Calculated properties

MgLiCuSnS4 (I-4) by HSE06 hybrid DFT => mean atomic volume 21.4 A^3/atom